Task: estimate the r2SCAN result for Ca2STe in R-3m.
Answer: volume of the unit cell (hexagonal axes) 331.6 Å³ and number of formula units Z 3

Task: estimate the optB86b-vdW result for AlCr2C MAX phase in P63/mmc.
Answer: unit-cell volume (Z = 2) 88.00 Å³ and volume per atom 11.00 Å³

Q: What does PBEsol give for SnCa6GeO2 in P4/mmm?
A: The cell volume V is 210.5 Å³ and the number of formula units Z is 1.

Q: What does LDA give for Ga2SrSe2Te2 in Cccm?
A: The unit cell volume is 788.1 Å³, the number of atoms in the cell is 28 and the volume per atom is 28.15 Å³.

Q: What does r2SCAN+rVV10 give for CdCl2O6 in Fdd2?
A: The unit-cell volume (72 atoms) is 921.6 Å³.

Task: estimate the r2SCAN result for SrBaRaSe3 in C2/m.
Answer: cell volume 860.2 Å³, number of formula units Z 4 and volume per atom 35.84 Å³

Q: What does r2SCAN give for Al2Sr3F12 in Ia-3d?
A: The conventional cell volume is 1972 Å³ and the number of formula units Z is 8.

Task: estimate the r2SCAN result for TiLa3As5 in P63/mcm.
Answer: volume of the unit cell 420.8 Å³ and number of atoms in the cell 18

Q: What does r2SCAN give for AlCa5SiSb in Ima2?
A: The volume of the conventional unit cell is 934.1 Å³ and the number of formula units Z is 4.

Task: estimate the r2SCAN result for ZnMo2Ti3 in P4/mmm.
Answer: unit-cell volume (6 atoms) 94.44 Å³ and volume per atom 15.74 Å³

Q: What does WC give for RuSe2 in Pnnm?
A: The volume of the conventional unit cell (6 atoms) is 108.3 Å³.

Task: estimate the r2SCAN result for Mo3VTi in Cmcm.
Answer: unit-cell volume (Z = 4) 302.2 Å³ and volume per atom 15.11 Å³